r2SCAN gives ordered V₃As₀.₅P₀.₅ [F4₁32, No. 210] a unit cell volume of 805.8 Å³, a number of atoms in the cell of 64 and a volume per atom of 12.59 Å³.
PET-OMat-S (machine-learned potential) predicts that In2AlSb3 [Cm] has a volume of the conventional unit cell of 411.0 Å³, a number of formula units Z of 2 and a volume per atom of 34.25 Å³.
r2SCAN gives KLa2NbO6 [C2/m] a cell volume V (Z = 4) of 630.4 Å³ and a volume per atom of 15.76 Å³.
r²SCAN+D3(BJ) gives HfSn2S5Se [P3m1] a unit-cell volume of 209.1 Å³ and a number of atoms in the cell of 9.
r2SCAN predicts that Bi₄Sn₂₄Pb₂Cu₂₇ [C2/m, No. 12] has a conventional cell volume (Z = 2) of 2252 Å³.
B3LYP gives Zn2HfO4 [C2/m] a unit-cell volume (14 atoms) of 184.9 Å³ and a volume per atom of 13.21 Å³.
r2SCAN predicts that CuNaH₃ [I4/mcm, No. 140] has a cell volume V (20 atoms) of 166.6 Å³ and a volume per atom of 8.330 Å³.
r2SCAN gives GaSrSbO [R3m, No. 160] a unit-cell volume (hexagonal axes, Z = 3) of 284.8 Å³.
PBEsol predicts that MnCo [Pmma] has a unit cell volume of 39.98 Å³ and a number of atoms in the cell of 4.
r2SCAN gives HfMgSc₂ [R3̄m, No. 166] a unit cell volume (hexagonal axes, Z = 3) of 284.3 Å³.
PBE+U predicts that HgFe₂P₂O₈ [Fddd, No. 70] has a unit-cell volume of 1342 Å³ and a number of atoms in the cell of 104.
PBEsol gives Li2SnI4 [C2/m] a conventional cell volume of 488.9 Å³, a number of atoms in the cell of 14 and a volume per atom of 34.92 Å³.
optB86b-vdW predicts that Sb₄Te₃Se₃ [Cm, No. 8] has a cell volume V of 597.8 Å³ and a number of formula units Z of 2.
r2SCAN predicts that NdNaSe₂ [R3̄m, No. 166] has a volume of the conventional unit cell (hexagonal axes, Z = 3) of 327.2 Å³.
PET-OMAD-S (machine-learned potential) predicts that GeSi6C7 [R3m] has a volume of the unit cell (hexagonal axes, 42 atoms) of 443.7 Å³ and a volume per atom of 10.57 Å³.
PBE gives monoclinic NbAlO₄ a cell volume of 290.0 Å³ and a number of formula units Z of 4.